* A-type lanthanum sesquioxide, Pt on the La site: HSE transition level above valence band (-1/-3) 3.35 eV, transition level below conduction band (-1/-3) 1.93 eV
* amorphous 25.2La2O3-18.7Sc2O3-33.1TiO2-23ZrO2 (mol%): r2SCAN+rVV10 (remark: a learned potential made the glass) harmonic heat capacity (100 K) 0.192 J/(g K), harmonic heat capacity (150 K) 0.294 J/(g K), harmonic heat capacity (200 K) 0.370 J/(g K), harmonic heat capacity (250 K) 0.425 J/(g K), harmonic heat capacity (300 K) 0.464 J/(g K), harmonic heat capacity (400 K) 0.512 J/(g K)
* Cs2Te3 in #36: r2SCAN + spin-orbit coupling (remark: The undoped crystal's own electrons and holes change the coefficient by 10 μV/K or more up to 10¹⁸ per cm³ at 600 K and up to 10¹⁹ at 900 K, and the second set's often at heavier doping and lower temperature too. Those values, of which some even have their sign reversed, hang on the gap, and on giving electrons and holes the same relaxation time. r2SCAN usually makes a gap too narrow. HSE06 gives these bands a gap of 1.08 eV) undoped Seebeck coefficient with scattering by density of states (600 K) -629 μV/K, undoped Seebeck coefficient with scattering by density of states (900 K) -429 μV/K
* CoNiPt in I4mm: r2SCAN + spin-orbit coupling orbital moments (spins along c, Ni) 0.058 μB
* Mn2Co3Al in Cmmm, +1% uniaxial strain along [001]: optPBE-vdW density of states within about 0.2 eV of the Fermi level 0.429 states/eV per atom, spin polarisation near the Fermi level 88.59 %, largest spin moment on one atom 2.656 μB
* TiRuIrGa in #216, free carriers (electrons): r2SCAN + spin-orbit coupling (remark: The undoped crystal's own electrons and holes change the coefficient by 10 μV/K or more up to 10²⁰ per cm³ at 300 K, up to 10²⁰ at 600 K and up to 10²¹ at 900 K, and the second set's often at heavier doping and lower temperature too. Those values, of which some even have their sign reversed, hang on the gap, and on giving electrons and holes the same relaxation time. HSE06 gives these bands a gap of 0.52 eV) highest power factor over relaxation time (300 K) 39 ×10¹⁰ W/(m K² s), highest power factor over relaxation time (600 K) 84 ×10¹⁰ W/(m K² s), highest power factor over relaxation time (900 K) 92 ×10¹⁰ W/(m K² s)
* Fm-3m Rh(100) on P-4m2 AlInAs2(001) [zincblende (100)]: r2SCAN+rVV10 shortest distance across 2.38 Å, interface dipole 1.11 eV
* Ga3O3N in #174: r²SCAN hole mass (along c) 1.6 m_e
* Ba2AsAt in #166: r2SCAN+rVV10 energy above hull 0.0 meV/atom, density 5.47 g/cm³, formation energy with spin-orbit coupling -1.602 eV/atom
* RaLaMgRuO6 in I-4: r²SCAN distance to the next valence band of its spin 0.03 eV
* EuB8O11(OH)4 in #4: r²SCAN nearest neighbours (H–O) 0.98 Å, nearest neighbours (B–O) 1.36 Å, nearest neighbours (Eu–O) 2.56 Å
* LaMnCuSi2 in #119: r2SCAN + spin-orbit coupling orbital moments (spins along c, Cu) 0.005 μB, orbital moments (spins along a, Cu) 0.003 μB
* TaRuAs in #216, O on the As site, at the allowed chemical potentials that minimize its formation energy: r2SCAN with HSE06 band edges formation energy with Fermi level at valence band top (charge 0) 6.00 eV, formation energy with Fermi level at valence band top (charge -2) 7.34 eV, formation energy with Fermi level at valence band top (charge -3) 8.46 eV
* IrSb2 in #14: r²SCAN electron mass (at 13° from the normal to the bc plane) 0.40 m_e, electron mass (at 13° from c) 1.3 m_e, electron mass (along b) 1.5 m_e
* SrZn2InGa in #44: MACE-MPA-0 (machine-learned potential) volume 22.8 Å³ per atom
* Sr5Ag4Zn in #123: r²SCAN unscreened plasma energy of free electrons 4.81 eV, least unscreened plasma energy over polarisations 4.55 eV, lowest plasmon 7.17 eV, plasmonic quality −ε1/ε2 at 633 nm 0.15, sunlight absorbed by an opaque piece 37 %, daylight through a 10 nm film 44 %